Q: What does PBE+U+D3(BJ) give for AgCu₃OS [R3m]?
A: The volume of the conventional unit cell (hexagonal axes) is 296.5 Å³ and the number of formula units Z is 3.

Q: What does WC give for As₆GaIn₆Sb [R3m]?
A: The volume of the unit cell (hexagonal axes, 42 atoms) is 1209 Å³ and the volume per atom is 28.79 Å³.

Q: What does DFT (PBE) give for AuBe5 [F-43m]?
A: The cell volume (24 atoms) is 228.5 Å³.

Task: estimate the DFT (PBEsol) result for Zn4Te3O [P-43m].
Answer: unit-cell volume 184.4 Å³ and number of atoms in the cell 8

Q: What does BEEF-vdW give for HfNW [P4/nmm]?
A: The cell volume V is 80.40 Å³ and the number of atoms in the cell is 6.

Task: estimate the DFT (r2SCAN) result for AgGaZn [P3m1].
Answer: volume of the unit cell 48.76 Å³ and number of atoms in the cell 3

Task: estimate the EAM (force field) result for L12 Co₃Ti.
Answer: volume of the unit cell (4 atoms) 50.50 Å³

Q: What does HSE06+D3 give for In₂MgTe₄ [R3̄m]?
A: The cell volume V (hexagonal axes) is 678.1 Å³, the number of formula units Z is 3 and the volume per atom is 32.29 Å³.

Task: estimate the DFT (r2SCAN) result for AgNi₄Pd [F4̄3m] (remark: doubtful: a missing or small moment may come from starting with too little spin, or none).
Answer: unit cell volume (Z = 4) 295.2 Å³ and volume per atom 12.30 Å³

Q: What does DFT (PBEsol) give for AsBiNi₄Sb₂Zr₃ [I222]?
A: The unit cell volume is 426.3 Å³ and the number of atoms in the cell is 22.

Q: What does PET-OMat-S (machine-learned potential) give for InPb3 [Fm-3m]?
A: The volume of the unit cell is 495.9 Å³ and the number of atoms in the cell is 16.

Q: What does rVV10 give for GeITe [P1̄] (remark: doubtful: it relaxed to a cell whose proportions differ from the given one's by over 8%)?
A: The volume of the unit cell (Z = 2) is 222.9 Å³.

Task: estimate the DFT (r2SCAN) result for AlNi₈ [I4/mmm].
Answer: cell volume V 192.6 Å³ and number of formula units Z 2

Task: estimate the DFT (r2SCAN) result for HfN₂Zr [P4/mmm].
Answer: cell volume 47.28 Å³ and number of formula units Z 1

Q: What does r²SCAN+U+rVV10 give for Cl₅CoKSr [C2/c]?
A: The unit-cell volume (Z = 4) is 969.9 Å³ and the volume per atom is 30.31 Å³.

Q: What does MACE-MPA-0 (machine-learned potential) give for CHfN₂Zr₂ [P3m1]?
A: The volume of the conventional unit cell is 73.67 Å³, the number of atoms in the cell is 6 and the volume per atom is 12.28 Å³.